La$_{4}$N$_{2}$SeS$_{2}$ in C2/m, monoclinic
functional: r2SCAN+rVV10
bulk over shear modulus: 1.80
longitudinal sound speed: 3.73 km/s
transverse sound speed: 2.11 km/s
mean sound speed: 2.35 km/s
Debye temperature: 240 K
minimum lattice thermal conductivity: 0.52 W/(m K)

Ba$_{8}$As$_{5}$Se in I$\bar{4}$, tetragonal
functional: r2SCAN+rVV10
remark: metallic, and in good metals electrons carry most of the heat
bulk over shear modulus: 1.87
longitudinal sound speed: 3.35 km/s
transverse sound speed: 1.87 km/s
mean sound speed: 2.09 km/s
Debye temperature: 190 K
minimum lattice thermal conductivity: 0.37 W/(m K)

SnMn$_{3}$O$_{8}$ in P6$_{3}$mc, hexagonal
functional: r2SCAN+U
bulk over shear modulus: 1.90
longitudinal sound speed: 6.88 km/s
transverse sound speed: 3.83 km/s
mean sound speed: 4.26 km/s
Debye temperature: 571 K
minimum lattice thermal conductivity: 1.6 W/(m K)

Ca(NH3)2(BH4)2 in Pbcn
functional: r2SCAN+rVV10
bulk over shear modulus: 2.00
longitudinal sound speed: 5.55 km/s
transverse sound speed: 3.04 km/s
mean sound speed: 3.39 km/s
Debye temperature: 501 K
minimum lattice thermal conductivity: 1.6 W/(m K)

GaCr$_{6}$As in R$\bar{3}$, rhombohedral
functional: r2SCAN
remark: metallic, and in good metals electrons carry most of the heat
bulk over shear modulus: 1.55
longitudinal sound speed: 5.02 km/s
transverse sound speed: 2.96 km/s
mean sound speed: 3.28 km/s
Debye temperature: 400 K
minimum lattice thermal conductivity: 1.0 W/(m K)

Bi$_{3}$S$_{4}$ in C2/m, monoclinic
functional: r2SCAN+rVV10
remark: metallic, and in good metals electrons carry most of the heat
bulk over shear modulus: 5.59
longitudinal sound speed: 2.96 km/s
transverse sound speed: 1.12 km/s
mean sound speed: 1.28 km/s
Debye temperature: 126 K
minimum lattice thermal conductivity: 0.32 W/(m K)

AgLa$_{3}$ in Imm2, orthorhombic
functional: r2SCAN
remark: metallic, and in good metals electrons carry most of the heat
bulk over shear modulus: 2.60
longitudinal sound speed: 2.77 km/s
transverse sound speed: 1.40 km/s
mean sound speed: 1.57 km/s
Debye temperature: 147 K
minimum lattice thermal conductivity: 0.31 W/(m K)

CuY$_{3}$N in Cmcm, orthorhombic
functional: r2SCAN
remark: metallic, and in good metals electrons carry most of the heat
bulk over shear modulus: 2.17
longitudinal sound speed: 4.93 km/s
transverse sound speed: 2.63 km/s
mean sound speed: 2.94 km/s
Debye temperature: 318 K
minimum lattice thermal conductivity: 0.75 W/(m K)

BiSn$_{2}$Ga in I$\bar{4}$2d, tetragonal
functional: r2SCAN+rVV10
remark: metallic, and in good metals electrons carry most of the heat
bulk over shear modulus: 2.01
longitudinal sound speed: 3.37 km/s
transverse sound speed: 1.85 km/s
mean sound speed: 2.06 km/s
Debye temperature: 190 K
minimum lattice thermal conductivity: 0.38 W/(m K)

Ga$_{4}$PdRh$_{3}$Y$_{2}$ in P$\bar{4}$m2, tetragonal
functional: r2SCAN
remark: metallic, and in good metals electrons carry most of the heat
bulk over shear modulus: 4.76
longitudinal sound speed: 4.60 km/s
transverse sound speed: 1.87 km/s
mean sound speed: 2.11 km/s
Debye temperature: 241 K
minimum lattice thermal conductivity: 0.68 W/(m K)

double perovskite SmSr$_{2}$SbO$_{6}$
functional: r2SCAN
bulk over shear modulus: 1.96
longitudinal sound speed: 6.16 km/s
transverse sound speed: 3.39 km/s
mean sound speed: 3.78 km/s
Debye temperature: 462 K
minimum lattice thermal conductivity: 1.2 W/(m K)

ThB$_{4}$O$_{8}$ in C2/c, monoclinic
functional: r2SCAN
bulk over shear modulus: 1.40
longitudinal sound speed: 7.44 km/s
transverse sound speed: 4.50 km/s
mean sound speed: 4.97 km/s
Debye temperature: 721 K
minimum lattice thermal conductivity: 2.2 W/(m K)

Mn$_{3}$O$_{4}$F$_{2}$ in C2/m, monoclinic
functional: r2SCAN+U
bulk over shear modulus: 2.38
longitudinal sound speed: 7.81 km/s
transverse sound speed: 4.05 km/s
mean sound speed: 4.54 km/s
Debye temperature: 622 K
minimum lattice thermal conductivity: 1.9 W/(m K)

Al2TeSe4 in I4/m
functional: r2SCAN+rVV10
bulk over shear modulus: 1.10
longitudinal sound speed: 3.62 km/s
transverse sound speed: 2.32 km/s
mean sound speed: 2.55 km/s
Debye temperature: 256 K
minimum lattice thermal conductivity: 0.53 W/(m K)

MnSb$_{3}$P$_{6}$O$_{24}$ in P1, triclinic
functional: r2SCAN+U
bulk over shear modulus: 1.82
longitudinal sound speed: 5.80 km/s
transverse sound speed: 3.27 km/s
mean sound speed: 3.63 km/s
Debye temperature: 460 K
minimum lattice thermal conductivity: 1.2 W/(m K)

CuRhSrAs$_{2}$ in I$\bar{4}$m2, tetragonal
functional: r2SCAN
remark: metallic, and in good metals electrons carry most of the heat
bulk over shear modulus: 2.05
longitudinal sound speed: 3.52 km/s
transverse sound speed: 1.91 km/s
mean sound speed: 2.13 km/s
Debye temperature: 236 K
minimum lattice thermal conductivity: 0.56 W/(m K)

Ti2CoIr2CuAl2 in P-4m2
functional: r2SCAN
remark: metallic, and in good metals electrons carry most of the heat
bulk over shear modulus: 2.31
longitudinal sound speed: 5.64 km/s
transverse sound speed: 2.95 km/s
mean sound speed: 3.30 km/s
Debye temperature: 411 K
minimum lattice thermal conductivity: 1.1 W/(m K)

MnZr$_{6}$Si$_{2}$ in P$\bar{6}$2m, hexagonal
functional: r2SCAN
remark: metallic, and in good metals electrons carry most of the heat
bulk over shear modulus: 2.01
longitudinal sound speed: 5.47 km/s
transverse sound speed: 3.00 km/s
mean sound speed: 3.34 km/s
Debye temperature: 368 K
minimum lattice thermal conductivity: 0.87 W/(m K)

Sn$_{4}$In$_{2}$NiSr$_{2}$ in I4/mmm, tetragonal
functional: r2SCAN
remark: metallic, and in good metals electrons carry most of the heat
bulk over shear modulus: 3.25
longitudinal sound speed: 3.31 km/s
transverse sound speed: 1.55 km/s
mean sound speed: 1.74 km/s
Debye temperature: 175 K
minimum lattice thermal conductivity: 0.40 W/(m K)

V$_{3}$CuO$_{8}$ in Cm, monoclinic
functional: r2SCAN
bulk over shear modulus: 3.07
longitudinal sound speed: 5.45 km/s
transverse sound speed: 2.60 km/s
mean sound speed: 2.92 km/s
Debye temperature: 377 K
minimum lattice thermal conductivity: 1.1 W/(m K)

hexagonal indium manganite in P6$_{3}$cm, hexagonal
functional: r2SCAN+U
bulk over shear modulus: 2.69
longitudinal sound speed: 6.65 km/s
transverse sound speed: 3.32 km/s
mean sound speed: 3.72 km/s
Debye temperature: 490 K
minimum lattice thermal conductivity: 1.4 W/(m K)

Ni$_{2}$Nb in I4/mmm, tetragonal
functional: r2SCAN
remark: metallic, and in good metals electrons carry most of the heat
bulk over shear modulus: 3.01
longitudinal sound speed: 5.92 km/s
transverse sound speed: 2.84 km/s
mean sound speed: 3.20 km/s
Debye temperature: 405 K
minimum lattice thermal conductivity: 1.2 W/(m K)

La2Zn4Al3Sn in P-4m2
functional: r2SCAN
remark: metallic, and in good metals electrons carry most of the heat
bulk over shear modulus: 1.89
longitudinal sound speed: 4.61 km/s
transverse sound speed: 2.57 km/s
mean sound speed: 2.86 km/s
Debye temperature: 310 K
minimum lattice thermal conductivity: 0.72 W/(m K)

BiLa$_{4}$SbSe$_{2}$ in P2/m, monoclinic
functional: r2SCAN+rVV10
remark: metallic, and in good metals electrons carry most of the heat
bulk over shear modulus: 1.82
longitudinal sound speed: 4.03 km/s
transverse sound speed: 2.27 km/s
mean sound speed: 2.52 km/s
Debye temperature: 237 K
minimum lattice thermal conductivity: 0.48 W/(m K)

HfMnSi in Pnma
functional: r2SCAN
remark: metallic, and in good metals electrons carry most of the heat
bulk over shear modulus: 1.31
longitudinal sound speed: 5.47 km/s
transverse sound speed: 3.37 km/s
mean sound speed: 3.71 km/s
Debye temperature: 442 K
minimum lattice thermal conductivity: 1.1 W/(m K)

Ru$_{2}$MgY$_{2}$ in Immm, orthorhombic
functional: r2SCAN
remark: metallic, and in good metals electrons carry most of the heat
bulk over shear modulus: 2.57
longitudinal sound speed: 4.60 km/s
transverse sound speed: 2.33 km/s
mean sound speed: 2.61 km/s
Debye temperature: 282 K
minimum lattice thermal conductivity: 0.68 W/(m K)

SrZnV2O7 in P21/c
functional: r2SCAN
bulk over shear modulus: 2.32
longitudinal sound speed: 5.70 km/s
transverse sound speed: 2.98 km/s
mean sound speed: 3.34 km/s
Debye temperature: 418 K
minimum lattice thermal conductivity: 1.2 W/(m K)

VNiGe in Pnma
functional: r2SCAN
remark: metallic, and in good metals electrons carry most of the heat
bulk over shear modulus: 1.81
longitudinal sound speed: 5.95 km/s
transverse sound speed: 3.35 km/s
mean sound speed: 3.73 km/s
Debye temperature: 470 K
minimum lattice thermal conductivity: 1.3 W/(m K)

SbS8Cl3 in P-1
functional: r2SCAN+rVV10
bulk over shear modulus: 1.78
longitudinal sound speed: 2.70 km/s
transverse sound speed: 1.53 km/s
mean sound speed: 1.70 km/s
Debye temperature: 171 K
minimum lattice thermal conductivity: 0.36 W/(m K)

ZnPt$_{5}$Rh$_{4}$ in P4/mmm, tetragonal
functional: r2SCAN
remark: metallic, and in good metals electrons carry most of the heat
bulk over shear modulus: 2.50
longitudinal sound speed: 4.79 km/s
transverse sound speed: 2.45 km/s
mean sound speed: 2.74 km/s
Debye temperature: 335 K
minimum lattice thermal conductivity: 0.91 W/(m K)

Au$_{2}$AgPtCa$_{4}$ in R$\bar{3}$m, rhombohedral
functional: r2SCAN
remark: metallic, and in good metals electrons carry most of the heat
bulk over shear modulus: 2.48
longitudinal sound speed: 3.31 km/s
transverse sound speed: 1.69 km/s
mean sound speed: 1.90 km/s
Debye temperature: 198 K
minimum lattice thermal conductivity: 0.46 W/(m K)

ordered Mn$_{2}$Se$_{2.5}$S$_{0.5}$ in C2/m, monoclinic
functional: r2SCAN
remark: metallic, and in good metals electrons carry most of the heat
bulk over shear modulus: 1.93
longitudinal sound speed: 4.03 km/s
transverse sound speed: 2.23 km/s
mean sound speed: 2.49 km/s
Debye temperature: 268 K
minimum lattice thermal conductivity: 0.62 W/(m K)